DFT results

r2SCAN meta-GGA run on La2PtNi3 in R-3m finished: unit cell volume (hexagonal axes, 18 atoms) = 311.6 Å³